Simulation summary

r2SCAN meta-GGA run on tetragonal ScPd5Si (space group P4/mmm) finished: formation energy = -0.84 eV per atom
r2SCAN meta-GGA run on La3Cu2Sn4 (space group C2/m) finished: formation energy = -0.69 eV per atom
rVV10 run on monoclinic Li2WO3(TeO3) (space group P21/c) finished: formation energy = -2.04 eV per atom
r2SCAN meta-GGA run on orthorhombic Cu5Au3Te (space group Cmcm) finished: formation energy = -0.03 eV per atom
DFT (PBEsol) run on Co3Cu4Ni (space group Pm) finished: formation energy = 0.12 eV per atom
r²SCAN+U+rVV10 run on cubic Rb2AgCrCl6 (space group Fm-3m) finished: formation energy = -1.65 eV per atom
r2SCAN meta-GGA run on thortveitite (Sc2Si2O7) finished: formation energy = -3.44 eV per atom
r2SCAN meta-GGA run on rhombohedral B2Sc3N5 (space group R3m) finished: formation energy = -0.93 eV per atom
r²SCAN+rVV10 run on triclinic KHg2AuBr8 (space group P-1) finished: formation energy = -0.63 eV per atom
r²SCAN+rVV10 run on orthorhombic KPtSb2 (space group Cmcm) finished: formation energy = -0.48 eV per atom
r2SCAN meta-GGA run on tetragonal Sc2Ru4GaAl (space group P4/mmm) finished: formation energy = -0.53 eV per atom
r2SCAN meta-GGA run on Ti2MoFe6 (space group P3m1) finished: formation energy = -0.08 eV per atom
vdW-DF3-opt1 run on hexagonal La6InSn2 (space group P-62m) (remark: doubtful: it includes the strain energy of another functional's geometry) finished: formation energy = -0.53 eV per atom
r2SCAN meta-GGA run on tetragonal Mg4Ag3 (space group I4/mmm) finished: formation energy = -0.19 eV per atom
r2SCAN meta-GGA run on SrCa2Ga4 (space group Immm) finished: formation energy = -0.55 eV per atom
r2SCAN meta-GGA run on Na2HgGeO4 (space group Pmn21) finished: formation energy = -1.53 eV per atom